Computed values

When RbEuCu2Se4 (P4mm) is calculated with r2SCAN, the unit cell volume is 185.2 Å³ and the number of formula units Z is 1.
When LaGa (P212121) is calculated with r2SCAN, the cell volume (Z = 8) is 427.0 Å³.
We ran PBEsol on BaSrTiSnO6 (Pmmm) and found that its unit cell volume is 129.5 Å³, its number of atoms in the cell is 10 and its volume per atom is 12.95 Å³.
We ran PBEsol on CsLi2TeI (I4mm) and found that its unit-cell volume (Z = 2) is 324.0 Å³.